DFT results

- Ca7Sn16ReO32 (Cm, no. 8): r2SCAN meta-GGA unit cell volume (112 atoms) 1698 Å³
- Os9Cu (P-3m1, no. 164): DFT (PBE) unit cell volume (Z = 2) 282.8 Å³
- Cu6Br2FI3 (P31m, no. 157): SevenNet-0 (machine-learned potential) cell volume V (12 atoms) 285.4 Å³, volume per atom 23.78 Å³
- BiSbSe2Te (R3m, no. 160): r2SCAN+D3(BJ) unit-cell volume (hexagonal axes, 15 atoms) 446.2 Å³
- La2NpPuN6 (P2_1/c, no. 14): r2SCAN meta-GGA conventional cell volume 300.8 Å³, number of atoms in the cell 20, volume per atom 15.04 Å³
- Mn3ZnSSe3 (Pm, no. 6): PET-OMat-S (machine-learned potential) cell volume V 196.0 Å³, number of atoms in the cell 8
- ZrSnSe4 (P2/c, no. 13): rev-vdW-DF2 volume of the unit cell 313.5 Å³, number of atoms in the cell 12
- NaTa3N5 (Cmcm, no. 63): DFT (PBEsol) unit cell volume (Z = 4) 418.3 Å³, volume per atom 11.62 Å³